Simulation summary

Crystal; Space group; Theory; Result
CaBeZnAs2; P2/m; r²SCAN+rVV10; unit cell volume (10 atoms) 190.6 Å³
SrNi2As2; P4/nmm; MACE-MPA-0 (machine-learned potential); "unit cell volume 176.0 Å³; number of formula units Z 2"
ZnCo2O4; Fd-3m; r²SCAN; unit cell volume (56 atoms) 523.6 Å³
Ba4CaMg3Ge4; Pm; PBEsol; unit cell volume (12 atoms) 342.2 Å³
YIn2; P6/mmm; r²SCAN; unit cell volume (3 atoms) 75.51 Å³
CsRb2AgF4; Imm2; PET-MAD-S 1.6 (machine-learned potential); unit cell volume (Z = 2) 349.8 Å³
ZnNi9O10; P-1; HSE06; "unit cell volume 183.4 Å³; number of formula units Z 1"
La3GeN; P4/mbm; r²SCAN+rVV10; "unit cell volume 251.1 Å³; number of atoms in the cell 10"
HfSnO4; P2_12_12; r²SCAN; "unit cell volume 144.6 Å³; number of formula units Z 2"
Ta3W2Si3C; P63/mcm; PBE; "unit cell volume 254.7 Å³; number of formula units Z 2; volume per atom 14.15 Å³"
GaSb; I-4m2; PBEsol; "unit cell volume (Z = 2) 91.07 Å³; volume per atom 22.77 Å³"
CsZnSb; I4/mmm; r²SCAN+rVV10; "unit cell volume 1243 Å³; number of formula units Z 8; volume per atom 51.79 Å³"
Co5Cu; Pm; MACE-MPA-0 (machine-learned potential); "unit cell volume (6 atoms) 66.33 Å³; volume per atom 11.05 Å³"
Mo3O2S6; P321; r²SCAN+D4; unit cell volume (Z = 1) 199.8 Å³
MgSe; P6_3mc; r²SCAN; unit cell volume (Z = 4) 209.5 Å³
Cd2Zn3S3Te2; R3m; HSE06; "unit cell volume (hexagonal axes) 769.0 Å³; number of atoms in the cell 30"
Rb2UO4; Cmmm; SevenNet-l3i5 (machine-learned potential); "unit cell volume 341.8 Å³; number of atoms in the cell 14"
Si3Sb4; P6_3; PBE; "unit cell volume (14 atoms) 459.8 Å³; volume per atom 32.84 Å³"
BaPt2In; P6_3/mmc; PBEsol; unit cell volume (Z = 2) 201.6 Å³
HfWO5; Pmm2; PBE; "unit cell volume 202.4 Å³; number of formula units Z 2"
Cu2PbSnSeTe3; Ama2; PET-OMat-S (machine-learned potential); unit cell volume (32 atoms) 1014 Å³
rock-salt GaN; Fm-3m; PBE; "unit cell volume 77.76 Å³; number of formula units Z 4"
InNbP2Cl2; P2/m; vdW-DF-C09; "unit cell volume 128.5 Å³; number of formula units Z 1; volume per atom 21.42 Å³"
Rh3Te2; Cmcm; PBE; "unit cell volume (20 atoms) 367.8 Å³; volume per atom 18.39 Å³"
TiNbAl2; I4/mmm; PBEsol; unit cell volume (8 atoms) 128.2 Å³
MoP; P-6m2; SevenNet-l3i5 (machine-learned potential); "unit cell volume 29.20 Å³; number of formula units Z 1"
RhCoHgAl; F-43m; MACE-MPA-0 (machine-learned potential); "unit cell volume 238.8 Å³; number of formula units Z 4"
W2GeP; Cmm2; PBEsol; "unit cell volume 114.8 Å³; number of atoms in the cell 8; volume per atom 14.35 Å³"
ScHf2Te4; C2/m; r²SCAN+rVV10; "unit cell volume (14 atoms) 376.5 Å³; volume per atom 26.89 Å³"
MnVN2; P4/mmm; r²SCAN; unit cell volume (Z = 1) 36.44 Å³
BiSb; Fm-3m; PBEsol; unit cell volume (Z = 4) 249.6 Å³
KH2AsO4; Fdd2; HSE06; unit cell volume (Z = 8) 864.6 Å³